{"compound": "ScSiTe3", "space_group": "P-31m", "system": "at 300 K", "method": "r²SCAN+rVV10", "third- to second-order force ratio F_3/F_2 in percent at classical thermal displacements": 18, "% of heat-carrying phonon scattering from 4ph processes": 7, "tunnelling contribution as a percentage of thermal conductivity": 2}